D022 TaPd$_3$ | DFT (LDA) | density of states N(E) averaged over approximately E$_F$ ± 0.2 eV 0.364 states/eV per atom | Fermi velocity averaged over the Fermi surface 5.240 10⁵ m/s